DFT results

When TaP2 in P6/mmm is calculated with MS1, the E_form is 0.4 eV per atom.
When V2MoO8 in Cmm2 (+2% biaxial strain in the (010) plane, other dimensions held) is calculated with GW (G0W0 from r²SCAN), the calculated minimum direct band gap is 2.531 eV.
When MgZrWO6 in P42nm is calculated with DFT-r2SCAN, the vibrational Helmholtz free energy at 50 K is 70 meV atom⁻¹, the vibrational Helmholtz free energy at 100 K is 69 meV atom⁻¹, the vibrational Helmholtz free energy at 200 K is 61 meV atom⁻¹, the vibrational Helmholtz free energy at 298 K is 45 meV atom⁻¹, the vibrational Helmholtz free energy at 600 K is -36 meV atom⁻¹ and the vibrational Helmholtz free energy at 1000 K is -200 meV atom⁻¹.
We ran DFT-r2SCAN on TaNb3In in C2/m and found that its partial DOS of Ta 5d states at E_F per eV and Ta atom is 0.97, its partial DOS of Nb 4d states at E_F per eV and Nb atom is 1.08, its partial DOS of In 5s states at E_F per eV and In atom is 0.040 and its partial DOS of In 5p states at E_F per eV and In atom is 0.27.